According to DFT-HSE06, trigonal LaSe<sub>2</sub>Tl (P-3m1, No. 164) has a unit cell volume of 131.7 Å³ and a number of atoms in the cell of 4.
According to r²SCAN+U+rVV10, rhombohedral Ag<sub>2</sub>Br<sub>6</sub>MnTl (R3, No. 146) has a volume of the conventional unit cell (hexagonal axes) of 848.1 Å³, a number of atoms in the cell of 30 and a volume per atom of 28.27 Å³.
At the DFT-r2SCAN level, orthorhombic O<sub>4</sub>PbZn<sub>2</sub> (Imma, No. 74) shows a volume of the conventional unit cell (Z = 4) of 343.8 Å³.
At the N12 level, rhombohedral C<sub>2</sub>HfWZr (R3m, No. 160) shows a volume of the unit cell (hexagonal axes, Z = 3) of 198.6 Å³ and a volume per atom of 13.24 Å³.
At the vdW-DF3-opt2 level, cubic cesium tin chloride (Pm-3m, No. 221) shows a cell volume (5 atoms) of 169.3 Å³.
At the r²SCAN+U level, monoclinic BiNiO<sub>6</sub>Re (P2<sub>1</sub>, No. 4) shows a unit cell volume of 267.7 Å³ and a number of formula units Z of 2.
At the PBE+U level, tetragonal F<sub>6</sub>MnNi<sub>2</sub> (P4<sub>2</sub>/mnm, No. 136) shows a cell volume (18 atoms) of 225.2 Å³.
According to DFT-PBEsol, monoclinic LiNaNb<sub>2</sub>Te<sub>4</sub> (C2/m, No. 12) has a unit cell volume of 373.6 Å³ and a number of formula units Z of 2.